Computed values

Crystal, Space group, System, Functional, Result
fergusonite lanthanum niobate, "C2/c, #15", free carriers (electrons), HSE06 + spin-orbit coupling, max. power factor/τ (T = 300 K) 14 ×10¹⁰ W/(m K² s); max. power factor/τ (T = 600 K) 34 ×10¹⁰ W/(m K² s); max. power factor/τ (T = 900 K) 42 ×10¹⁰ W/(m K² s)
C8H16Cl3N4S2Sb, "P-1, #2", -, r2SCAN+rVV10, Sb 5p orbital occupancy per atom 1.9; centroid of the occupied Sb 5p PDOS (E_VBM = 0) -3.33 eV; C 2p orbital occupancy per atom 2.7; centroid of the occupied C 2p PDOS (E_VBM = 0) -5.59 eV; S 3p orbital occupancy per atom 4.3; centroid of the occupied S 3p PDOS (E_VBM = 0) -2.24 eV